First-principles data

[r2SCAN+U] CoB2O4 (C2/c), at 600 K: a-axis phonon thermal conductivity κph = 5.9 W/(m K), b-axis lattice thermal conductivity = 7.3 W/(m K), lattice thermal conductivity along the c axis = 11 W/(m K)
[DFT (r2SCAN)] Y2Pd2O5 (P42/m), at 300 K: a-axis phonon thermal conductivity κph = 6.7 W/(m K), b-axis lattice thermal conductivity = 6.7 W/(m K), lattice thermal conductivity along the c axis = 8.7 W/(m K)
[r2SCAN+rVV10] Sc3SbTe3 (I4132, cubic), temp. 300 K: phononic part of the thermal conductivity = 4.4 W/(m K), isotopically pure lattice thermal conductivity = 4.7 W/(m K), phonon thermal conductivity κph in grains of size 100 nm = 2.7 W/(m K), lattice thermal diffusivity (D_lat) = 3.2 mm²/s, CV per unit volume = 1.40 MJ/(m³ K), anharmonic phonon linewidth as a percentage of phonon frequency (weighted by heat capacity) = 1.1
[DFT (r2SCAN)] Ca3RuO6 (R-3), at 600 K (remark: metallic, and in good metals electrons carry most of the heat; the lattice part leaves out scattering by electrons, so may be too high): phononic part of the thermal conductivity = 3.3 W/(m K), isotopically pure lattice thermal conductivity = 3.3 W/(m K), phonon thermal conductivity κph in grains of size 100 nm = 2.6 W/(m K), lattice thermal diffusivity (D_lat) = 1.2 mm²/s, CV per unit volume = 2.85 MJ/(m³ K), anharmonic phonon linewidth as a percentage of phonon frequency (weighted by heat capacity) = 4.1
[DFT (r2SCAN)] Cs2SnGe3O9 (P63/m), at 600 K: a-axis phonon thermal conductivity κph = 1.0 W/(m K), b-axis lattice thermal conductivity = 1.0 W/(m K), lattice thermal conductivity along the c axis = 1.4 W/(m K)
[DFT (r2SCAN)] ν-dysprosium orthoborate, temp. 600 K: phononic part of the thermal conductivity = 1.8 W/(m K), isotopically pure lattice thermal conductivity = 1.9 W/(m K), phonon thermal conductivity κph in grains of size 100 nm = 1.7 W/(m K), lattice thermal diffusivity (D_lat) = 0.58 mm²/s, CV per unit volume = 3.20 MJ/(m³ K), anharmonic phonon linewidth as a percentage of phonon frequency (weighted by heat capacity) = 5.3
[DFT (r2SCAN)] T2-Al2MgC2, temp. 300 K: a-axis phonon thermal conductivity κph = 22 W/(m K), b-axis lattice thermal conductivity = 22 W/(m K), lattice thermal conductivity along the c axis = 14 W/(m K)
[r2SCAN+rVV10] In4Se3S (P63mc), at 300 K: a-axis phonon thermal conductivity κph = 11 W/(m K), b-axis lattice thermal conductivity = 11 W/(m K), lattice thermal conductivity along the c axis = 0.85 W/(m K)
[r2SCAN+U] MgFe2PdO6 (R3), at 600 K: a-axis phonon thermal conductivity κph = 5.9 W/(m K), b-axis lattice thermal conductivity = 5.9 W/(m K), lattice thermal conductivity along the c axis = 6.8 W/(m K)
[r2SCAN+rVV10] Mg2HgZnSe4 (I-42m), at 300 K: phononic part of the thermal conductivity = 2.3 W/(m K), isotopically pure lattice thermal conductivity = 2.3 W/(m K), phonon thermal conductivity κph in grains of size 100 nm = 1.4 W/(m K), lattice thermal diffusivity (D_lat) = 1.5 mm²/s, CV per unit volume = 1.51 MJ/(m³ K), anharmonic phonon linewidth as a percentage of phonon frequency (weighted by heat capacity) = 2.1
[r2SCAN+rVV10] PdO2 (palladium(IV) oxide) (R-3m, rhombohedral), temp. 300 K: phononic part of the thermal conductivity = 200 W/(m K), isotopically pure lattice thermal conductivity = 250 W/(m K), phonon thermal conductivity κph in grains of size 100 nm = 69 W/(m K), lattice thermal diffusivity (D_lat) = 80 mm²/s, CV per unit volume = 2.56 MJ/(m³ K), anharmonic phonon linewidth as a percentage of phonon frequency (weighted by heat capacity) = 0.20
[r2SCAN+rVV10] AuSbSe (Cm, monoclinic), temp. 300 K (remark: metallic, and in good metals electrons carry most of the heat; the lattice part leaves out scattering by electrons, so may be too high): phononic part of the thermal conductivity = 4.8 W/(m K), isotopically pure lattice thermal conductivity = 4.9 W/(m K), phonon thermal conductivity κph in grains of size 100 nm = 3.4 W/(m K), lattice thermal diffusivity (D_lat) = 2.9 mm²/s, CV per unit volume = 1.65 MJ/(m³ K), anharmonic phonon linewidth as a percentage of phonon frequency (weighted by heat capacity) = 1.2
[DFT (r2SCAN)] HgCuAgSiS4 (I-4, tetragonal), temp. 300 K: phononic part of the thermal conductivity = 0.75 W/(m K), isotopically pure lattice thermal conductivity = 0.76 W/(m K), phonon thermal conductivity κph in grains of size 100 nm = 0.62 W/(m K), lattice thermal diffusivity (D_lat) = 0.42 mm²/s, CV per unit volume = 1.79 MJ/(m³ K), anharmonic phonon linewidth as a percentage of phonon frequency (weighted by heat capacity) = 5.2
[r2SCAN+rVV10] La2BaSe4 (Pnma, orthorhombic), temp. 300 K: a-axis phonon thermal conductivity κph = 1.1 W/(m K), b-axis lattice thermal conductivity = 2.1 W/(m K), lattice thermal conductivity along the c axis = 1.2 W/(m K)
[DFT (r2SCAN)] BaAl(BO3)F2 (barium aluminum borate difluoride) (P-62c, hexagonal), temp. 600 K: a-axis phonon thermal conductivity κph = 1.9 W/(m K), b-axis lattice thermal conductivity = 1.9 W/(m K), lattice thermal conductivity along the c axis = 1.5 W/(m K)
[DFT (r2SCAN)] Sr2GeO4 (P21/c), at 300 K: a-axis phonon thermal conductivity κph = 1.8 W/(m K), b-axis lattice thermal conductivity = 2.5 W/(m K), lattice thermal conductivity along the c axis = 1.8 W/(m K)
[r2SCAN+U] Mn4Ta2O9 (P-3c1), at 300 K: phononic part of the thermal conductivity = 4.1 W/(m K), isotopically pure lattice thermal conductivity = 4.2 W/(m K), phonon thermal conductivity κph in grains of size 100 nm = 3.0 W/(m K), lattice thermal diffusivity (D_lat) = 1.5 mm²/s, CV per unit volume = 2.80 MJ/(m³ K), anharmonic phonon linewidth as a percentage of phonon frequency (weighted by heat capacity) = 3.1
[r2SCAN+U] CrCa2SbO6 (P21/c, monoclinic), temp. 300 K: a-axis phonon thermal conductivity κph = 8.0 W/(m K), b-axis lattice thermal conductivity = 7.6 W/(m K), lattice thermal conductivity along the c axis = 8.2 W/(m K)
[r2SCAN+rVV10] MgBaS2 (Pmmn, orthorhombic), temp. 300 K: a-axis phonon thermal conductivity κph = 3.2 W/(m K), b-axis lattice thermal conductivity = 5.1 W/(m K), lattice thermal conductivity along the c axis = 2.7 W/(m K)
[r2SCAN+rVV10] Cd2SrAs2 (P-3m1, trigonal), temp. 300 K: phononic part of the thermal conductivity = 3.2 W/(m K), isotopically pure lattice thermal conductivity = 3.3 W/(m K), phonon thermal conductivity κph in grains of size 100 nm = 2.0 W/(m K), lattice thermal diffusivity (D_lat) = 2.1 mm²/s, CV per unit volume = 1.58 MJ/(m³ K), anharmonic phonon linewidth as a percentage of phonon frequency (weighted by heat capacity) = 2.9
[DFT (r2SCAN)] La2CuAlS5 (Cmc21), at 600 K: phononic part of the thermal conductivity = 0.99 W/(m K), isotopically pure lattice thermal conductivity = 0.99 W/(m K), phonon thermal conductivity κph in grains of size 100 nm = 0.88 W/(m K), lattice thermal diffusivity (D_lat) = 0.52 mm²/s, CV per unit volume = 1.91 MJ/(m³ K), anharmonic phonon linewidth as a percentage of phonon frequency (weighted by heat capacity) = 6.1
[r2SCAN+rVV10] FrAs4O6Cl (P6/mmm, hexagonal), temp. 300 K: a-axis phonon thermal conductivity κph = 4.3 W/(m K), b-axis lattice thermal conductivity = 4.3 W/(m K), lattice thermal conductivity along the c axis = 0.55 W/(m K)
[DFT (r2SCAN)] ordered In0.5Al0.5N (Pmc21, orthorhombic), temp. 300 K: a-axis phonon thermal conductivity κph = 97 W/(m K), b-axis lattice thermal conductivity = 62 W/(m K), lattice thermal conductivity along the c axis = 66 W/(m K)
[DFT (r2SCAN)] CuLa4O7 (C2/m, monoclinic), temp. 600 K: a-axis phonon thermal conductivity κph = 2.4 W/(m K), b-axis lattice thermal conductivity = 2.4 W/(m K), lattice thermal conductivity along the c axis = 2.0 W/(m K)